## Sr2Zn4AlGaGe2 [Amm2]
GGA-PBEsol results
remark: doubtful: it relaxed to a cell whose proportions differ from the given one's by over 8%
DOS within ~0.4 eV of EF: 0.238 states/eV per atom
G_VRH: 43.52 GPa
Young's modulus E in the Hill approximation: 106.0 GPa
highest Γ-point phonon frequency of the simulation cell: 323.2 1/cm
mixing energy relative to SrZn2GaGe and SrZn2AlGe in the I4mm structure: 1.667 meV atom⁻¹
Poisson's ratio (Voigt–Reuss–Hill average): 0.218

## TaNb2Co8Al [R3m], +1% uniaxial deformation along [0001]
GGA-PBEsol results
DOS within ~0.4 eV of EF: 1.341 states/eV per atom
largest atomic spin magnetic moment: 0.008 Bohr magnetons
strain energy: 1.200 meV atom⁻¹
σ_uniaxial (tensile > 0): 3.256 GPa

## Si5C [P-6m2], -3% uniaxial deformation along [1-100]
AM05 results
DOS within ~0.4 eV of EF: 0.145 states/eV per atom

## SrZn5 [P6/mmm]
HSE results
DOS within ~0.4 eV of EF: 0.339 states/eV per atom

## Au4Ag3CdIn [P-1], P-1 order with 100% unlike pairs
HSEsol results
DOS within ~0.4 eV of EF: 0.237 states/eV per atom

## IrBi2O6 [Pc]
TASK results
DOS within ~0.4 eV of EF: 0.482 states/eV per atom

## Ti3VSi2Ge2 [Pmmm], neutral Ge vacancy (Vac_Ge), 32 atoms per supercell
GGA-PBEsol results
DOS within ~0.4 eV of EF: 0.743 states/eV per atom

## ZrNbMn2 [I41/amd], spin-polarized, FM
r²SCAN results
DOS within ~0.4 eV of EF: 0.716 states/eV per atom
DOS spin polarization near EF: -41.41 %
largest atomic spin magnetic moment: 0.487 Bohr magnetons

## Ta5Se2, neutral Se vacancy (V_Se) in a sheet, 28 atoms per supercell
r²SCAN results
DOS within ~0.4 eV of EF: 0.585 states/eV per atom

## Hf3S2Se2Te2 [C2/m]
SCAN+rVV10 results
DOS within ~0.4 eV of EF: 0.151 states/eV per atom

## Sc4Cr2MnReC2Si4 [P1]
r²SCAN results
remark: doubtful
DOS within ~0.4 eV of EF: 0.445 states/eV per atom
DOS spin polarization near EF: -4.07 %
largest atomic spin magnetic moment: 2.262 Bohr magnetons
mixing energy relative to Sc2CrMnCSi2 and Sc2CrReCSi2 in the Cm structure: -4.630 meV atom⁻¹

## CaMgLa2Ga8 [P-4m2], superlattice period 2 + 2
HSE12 results
DOS within ~0.4 eV of EF: 0.403 states/eV per atom

## CuS [P63mc], under biaxial strain of +2.4% in the (0001) plane
HSE results
DOS within ~0.4 eV of EF: 0.659 states/eV per atom
strain energy: 5.215 meV atom⁻¹
mean in-plane stress (negative in compression): 1.204 GPa

## HfNbTi2O8 [C222]
GGA-PBEsol results
DOS within ~0.4 eV of EF: 0.529 states/eV per atom
DOS spin polarization near EF: 23.40 %
largest atomic spin magnetic moment: 0.166 Bohr magnetons

## NbCo4Ni [F-43m]
HSE results
DOS within ~0.4 eV of EF: 0.519 states/eV per atom
DOS spin polarization near EF: -47.60 %
largest atomic spin magnetic moment: 2.105 Bohr magnetons

## Hf2CN [I41/amd]
r2SCAN-L results
DOS within ~0.4 eV of EF: 0.212 states/eV per atom
energy relative to the Pmm2 ordering: -10.52 meV atom⁻¹